HSE06 predicts that Ba2YWO6 (P42/m) has a size of the largest magnetic moment inside any tungsten atomic sphere of 0.41 Bohr magnetons. r²SCAN+rVV10 gives As2Se5 (Fdd2) an atomic volume of 30.6 Å³/atom. r²SCAN+rVV10 shifted to the HSE06 gap predicts that Tl₄Ta₂S₁₁ (No. 2) has a RI at 589 nm (39° from the c axis) of 3.01, an index of refraction at 589 nm along a principal axis tilted 42° from b of 3.08 and a real part of the refractive index at 589 nm with the electric field 28° off the a axis of 3.10. r²SCAN gives the (001) surface of LaPtGa2Ge (I4mm) (ending in Pt over 2 Ga) a work function Φ of 4.77 eV. MACE-MPA-0+D3(BJ) (machine-learned potential) gives a 2D sheet of TiS₅ (No. 63) (3 ML) a cleavage energy of 0.37 J/m2. HISS gives Sn substituting for Al (12-fold site) in IrCuAl2 (Cmme) (1 in 24) a density of states N(E) averaged over approximately E_F ± 0.4 eV of 0.103 states/eV per atom. r²SCAN+U gives kieserite-type MnSeO₄·H₂O a shear elastic modulus of 18.6 GPa, an E-modulus of 48.6 GPa, a Poisson coefficient of 0.31, a ρ_calc of 3.45 g/cm3, a K of 37.7 GPa and a universal anisotropy index A^U of 1.4. In experiments on MnSeO4·H2O (C2/c), the density is 3.48 g/cm³ (kieserite type, X-ray density). HSE06 with spin–orbit coupling predicts that holes in the valence band of Pb₂Se₅ (No. 1) has a 600 K Seebeck coefficient when doped to 1e+18 carriers per cubic centimeter of 491 μV/K, a 600 K Seebeck coefficient when doped to 1e+19 carriers per cubic centimeter of 374 μV/K, a 600 K Seebeck coefficient when doped to 1e+20 carriers per cubic centimeter of 209 μV/K and a 600 K Seebeck coefficient when doped to 1e+21 carriers per cubic centimeter of 98 μV/K. HSE06 with spin–orbit coupling gives AlSb₀.₃₁₂₅P₀.₆₈₇₅/GaAs, (001) orientation, at the in-plane lattice constant of GaAs a conduction band lineup (second layer measured from the first layer) of 0.048 eV, a valence band lineup (first layer measured from the second layer) of -0.168 eV, a calculated E_g(first layer) of 1.424 eV and a calculated E_g(second layer) of 1.304 eV. r²SCAN predicts that TaRu₂Be (No. 225) (partner: MgO(001)) has a work of adhesion to MgO(001) (r2SCAN) of 1.99 J/m2 and a r2SCAN ratio of work of adhesion on MgO(001) to work of cohesion of 0.34. r²SCAN+rVV10 predicts that a Sb₂Te₃ (0001)/CuAlS₂ (110) stack has a work of separation W_sep of 0.28 J/m2, a closest atomic contact across the interface of 2.83 Å and a dipole-induced potential shift at the interface of -0.87 eV. r²SCAN+rVV10 gives FeSi₃P₅ (No. 1) a formation energy per atom of -0.21 eV atom⁻¹. r²SCAN predicts that VNiRhPt (I-4m2) has a Re(ε) at 633 nm of 6.8 and an imaginary dielectric function ε_2(633 nm) of 53. r²SCAN shifted to the HSE06 gap with spin–orbit coupling predicts that K₃AtBr₂ (No. 164) has an energy at which direct absorption first reaches 1 per micrometre of 3.48 eV, a calculated offset of the absorption onset above the band gap of 0.28 eV, an energy at which direct absorption first reaches 10 per micrometre of 5.13 eV, a coefficient of direct absorption for 589 nm light of 0.00 per μm and a limiting efficiency of a 0.5-micrometre-thick solar cell based on the direct absorption spectrum of 1.6 %. r²SCAN predicts that LiGeBO4 (I-4) has a largest thickness-shear coupling k² of 4.8 %, a maximum clamped-film piezoelectric constant e_31,f of 0.63 C/m² and a maximum energy harvesting figure of merit of 6.6 GPa. r²SCAN gives AlInO₂ (No. 107) (uniaxial strain ∥ [110]: -1%) an atomic volume of 14.9 Å³/atom. r²SCAN gives Ni₂HfGe (No. 63) an absorptive part ε_2 of the interband dielectric function averaged from 800 to 2500 nm of 24. r²SCAN+U predicts that CaU(PO₄)₂ (No. 62) has an E_VBM − E_VBM(opposite spin) of 1.52 eV and an absolute difference between majority- and minority-spin CBM energies of 1.01 eV. r²SCAN+U predicts that Sr2Co2O5 (Ima2) has a magnetization of 0.16 T and a spin polarisation P(E_F) of 77 %. rVV10 predicts that HfSnS₄ (No. 15) has an atomic volume of 23.5 Å³/atom. r²SCAN gives the (001) surface of Ti2CrPt (P4/mmm) (ending in half a plane of Pt over Ti) a work function Φ of 4.17 eV. r²SCAN predicts that LaMg2InGa (I4mm) has a reflectivity (450 nm) of 56 %, a reflectivity (550 nm) of 58 %, a reflectivity (633 nm) of 56 % and a reflectivity (650 nm) of 57 %. r²SCAN+U and HSE06 predicts that MnSO₄·H₂O (No. 15) has an ε_inf of 2.52, an ionic dielectric constant of 4.61, an index of refraction (n) of 1.59, a Δn of 0.081, a below-gap reflectance of 0.052 and an α_el of 7.76 Å³ per formula unit. When MnSO4·H2O (C2/c) is measured, the refractive index is 1.595 (szmikite, at 589 nm, single value). r²SCAN+rVV10 gives TlScIn₂Cl₆ (No. 148) a Tl-site V_zz of 7.51 ×10²¹ V/m², a thallium electric field gradient (EFG) asymmetry parameter of 0.00, a Sc-site V_zz of -0.21 ×10²¹ V/m², a scandium electric field gradient (EFG) asymmetry parameter of 0.00, a magnitude of C_Q(Sc) of 1.09 MHz and a maximum scandium nuclear quadrupole resonance (NQR) frequency of 0.234 MHz.